DFT results

Within r2SCAN meta-GGA, BaNiRhP2 (I-4m2) is found to have a L* value of 63, a colour parameter a* of 7, a CIELAB b* of -3 and a CIELAB chroma C* of 7.

Ti3VCo2 (P4/mmm) was studied in r2SCAN meta-GGA, where its L* value equals 77, its colour parameter a* equals 1, its CIELAB b* equals -1 and its CIELAB chroma C* equals 1.

Ca4AgAu3 (I4/mmm) was studied in r2SCAN meta-GGA, where its L* value equals 77, its colour parameter a* equals 0.00, its CIELAB b* equals -1 and its CIELAB chroma C* equals 1.

Pt2SnSb (P-6m2) was studied in r2SCAN meta-GGA, where its L* value equals 82, its colour parameter a* equals -3, its CIELAB b* equals 1 and its CIELAB chroma C* equals 3.

Ca8CuIn2 (C2/m) was studied in r2SCAN meta-GGA, where its L* value equals 79, its colour parameter a* equals 1, its CIELAB b* equals 1 and its CIELAB chroma C* equals 1.

Zn6InGa6 (Immm) was studied in r2SCAN meta-GGA, where its L* value equals 95, its colour parameter a* equals 0.00, its CIELAB b* equals 0.00 and its CIELAB chroma C* equals 0.00.

Within r2SCAN meta-GGA, La2Cu4ZnSn (P-3m1) is found to have a L* value of 77, a colour parameter a* of 5, a CIELAB b* of 5 and a CIELAB chroma C* of 8.

Ba2In4GaGe3 (P-4m2) was studied in r2SCAN meta-GGA, where its L* value equals 81, its colour parameter a* equals -1, its CIELAB b* equals 0.00 and its CIELAB chroma C* equals 1.